First-principles data

CaCoIn<sub>5</sub> [P4/mmm] by r2SCAN → volume per atom 23 Å3/atom
BaCa<sub>2</sub>In<sub>6</sub>O<sub>12</sub> [P-6] by r2SCAN → highest linear electro-optical (Pockels) coefficient 0.27 pm/V, largest product of the cubed refractive index and the Pockels coefficient 2.35 pm/V, largest n³r divided by the dielectric constant along the field 0.14 pm/V
Ca<sub>3</sub>Ce<sub>2</sub>PaP<sub>6</sub> [C2/m] by HSE06 → computed single-spin-channel band gap 1.15 eV
ZnSc<sub>2</sub>Se<sub>4</sub> [Fd-3m], at 300 K by r2SCAN → frequency at which the normalised accumulated lattice thermal conductivity reaches 50% 43 1/cm, frequency at which the normalised accumulated lattice thermal conductivity reaches 90% 108 1/cm
C<sub>5</sub>H<sub>6</sub>N<sub>2</sub>O<sub>5</sub> [P-1], at 3 GPa by MS1 → electron effective mass 3.38 m_e
UPt<sub>5</sub>Cd<sub>2</sub> [P4/mmm] by r2SCAN → ΔH<sub>f</sub> -0.6 eV per atom
CdI [P-3m1] by r2SCAN+rVV10 → ⟨V<sub>Bader</sub>⟩(Cd) 28.3 Å3, ⟨V<sub>Bader</sub>⟩(I) 45.7 Å3
VO<sub>2</sub>Te [C2/m] by r2SCAN → ⟨μ<sub>spin</sub>(V)⟩ including induced moments 2.32 μ_B
K2MnCl2F2 [I4/mmm] by r2SCAN+U → bulk modulus divided by modulus of rigidity 1.87, P-wave velocity V<sub>P</sub> 4.53 km/s, shear-wave speed c<sub>s</sub> 2.53 km/s, Debye-averaged speed of sound 2.82 km/s, characteristic Debye temperature Θ 306 K, minimum lattice thermal conductivity κ<sub>min</sub> 0.71 W/m-K
BeSi4O9 [P-1], start: r²SCAN by G0W0@r2SCAN → smallest direct quasiparticle gap from G0W0 on top of r2SCAN 9.70 eV, offset of the smallest direct gap above the band gap in G0W0 starting from r2SCAN 0.17 eV
3R-silver gallium oxide, Ge at the Ag position (GeAg), 1 in 7 by LDA (remark: doubtful) → total spin magnetic moment of the cell 0.440 μ_B, largest single-site spin moment (m<sub>max</sub>) 0.054 μ_B
FrYS<sub>4</sub> [P4/nbm] by r2SCAN+rVV10 → 4d-projected electron count per Y site in the occupied bands 1.8, 3p-projected electron count per S site in the occupied bands 4.5, barycentre of the filled part of the S 3p band referenced to the valence band edge E<sub>v</sub> -3.45 eV
Ba<sub>2</sub>CaIn<sub>2</sub>O<sub>6</sub> [I4/mmm] by r2SCAN+SOC → undoped thermopower at 900 K with ∇T along a -374 μV K⁻¹, Seebeck coefficient along c at zero doping and T = 900 K -915 μV K⁻¹
CuBe<sub>2</sub>F<sub>6</sub> [C2/c] by r2SCAN+U → energy above the ground-state hull 25 meV/atom, ρ<sub>calc</sub> 3.28 g cm⁻³
GeSeS [P2<sub>1</sub>/c], Cr at the Ge position (CrGe) by r2SCAN+rVV10 with HSE06 band edges → (1+/0) CTL above the VBM 0.31 eV, donor ionization energy (1+/0) 2.30 eV, acceptor ionization energy (0/1−) 1.51 eV, (0/1−) CTL below the CBM 1.10 eV
BaAl3Br12 [R3c] by r2SCAN → T<sub>Curie</sub> 23 K
AgBiTeO<sub>6</sub> [P-31c] by r2SCAN → electric field gradient V<sub>zz</sub> at Te 4.54 ×10²¹ V/m², quadrupole asymmetry parameter for tellurium 0.00, electric field gradient V<sub>zz</sub> at O -12.1 ×10²¹ V/m², quadrupole asymmetry parameter for oxygen 0.74, absolute value of the nuclear quadrupole coupling constant of oxygen 7.50 MHz, max. NQR freq. (O) 2.07 MHz
ScCu<sub>5</sub>Al<sub>7</sub> [Imm2] by r2SCAN → real part of the relative permittivity at 633 nm 0.15, optical dielectric constant (imaginary part, 633 nm) 33
Fe<sub>6</sub>AlGe [P4/mmm] by r2SCAN → largest site-resolved magnetic moment 2.70 μ_B, spontaneous magnetization 1.80 T, magnitude of the spin polarization at the Fermi level 34 %, E(lowest non-FM order) − E(FM) 138 meV per magnetic atom
Mg3ZnO4 [P-6m2], -0.75% biaxial strain in the (0001) plane by DSH → computed minimum vertical band gap 6.052 eV
Tl<sub>2</sub>Cu<sub>2</sub>SnSe<sub>4</sub> [Fmm2] by r2SCAN+rVV10 → computed largest energy gap near the Fermi level 0.315 eV, computed highest occupied to lowest unoccupied eigenvalue gap 0.315 eV
NaAgSe [Cmme] by PBEsol → static dielectric constant 7
diyttrium carbide electride [R-3m], +1.5% shear strain between [11-20] and [1-100] by HSE06 → lowest optical-branch frequency at the BZ center (negative for an imaginary mode) 127.4 1/cm
Nb<sub>3</sub>Be<sub>3</sub>Ga<sub>2</sub> [Cmcm] by r2SCAN → ΔH<sub>f</sub> -0.4 eV per atom
La<sub>6</sub>SnAs<sub>2</sub>Te<sub>3</sub> [C2/m] by r2SCAN+rVV10 → N(E<sub>F</sub>) including spin-orbit coupling 0.39 per eV per atom
K2CeI4Cl2 [C2/m] by r2SCAN+rVV10 → energy above the ground-state hull 77 meV/atom, cohesive energy per atom 3.38 eV per atom, ρ<sub>calc</sub> 3.83 g cm⁻³, formation energy E<sub>f</sub> calculated with spin–orbit coupling (SOC) -1.747 eV per atom
CsInBiH [P3m1], +1% biaxial strain in the (0001) plane by PBEsol → volume per atom 32 Å3/atom
BaYCuFeO<sub>5</sub> [P4mm], at 300 K by r2SCAN+U → lattice contribution to the thermal conductivity along a within one grain of size 100 nm 4.6 W/m-K, lattice contribution to the thermal conductivity along b within one grain of size 100 nm 4.6 W/m-K, phonon thermal conductivity in the c direction inside one 100 nm grain 1.5 W/m-K
NaCoTiSe<sub>3</sub> [P2<sub>1</sub>/m] by r2SCAN → ⟨V<sub>Bader</sub>⟩(Na) 10.0 Å3, ⟨V<sub>Bader</sub>⟩(Co) 12.9 Å3, ⟨V<sub>Bader</sub>⟩(Ti) 9.8 Å3, ⟨V<sub>Bader</sub>⟩(Se) 31.0 Å3
monoclinic nickel(II) tungstate by r2SCAN+U → valence-band separation E<sub>v1</sub> − E<sub>v2</sub> within the VBM spin channel 0.00 eV
MgAlSi [Pnma] by r2SCAN → elastic stiffness C11 112 GPa, elastic stiffness C12 47.7 GPa, elastic stiffness C13 55.3 GPa, elastic stiffness C22 121 GPa, elastic stiffness C23 58.0 GPa, elastic stiffness C33 111 GPa
SeS [P1] by r2SCAN+rVV10 → 4p-projected electron count per Se site in the occupied bands 4.0, barycentre of the filled part of the Se 4p band referenced to the valence band edge E<sub>v</sub> -3.27 eV, 3p-projected electron count per S site in the occupied bands 4.2, barycentre of the filled part of the S 3p band referenced to the valence band edge E<sub>v</sub> -3.71 eV